DFT results

Formula; Symmetry; Method; Volume-normalised absorption cross-section of a small spherical particle in water over 400–700 nm [μm²/μm³]; Volume-normalised absorption cross-section of a small spherical particle in water over 700–1350 nm [μm²/μm³]
URu₂Rh; P4/mmm; r2SCAN meta-GGA; 7.4; 2.9
Pd₈Sn₂P; C2/m; r2SCAN meta-GGA; 20; 5.1
NiAsO₂; R-3m; r²SCAN+U; 33; 10
CrNiRhIr; Pmm2; r2SCAN meta-GGA; 9.0; 3.0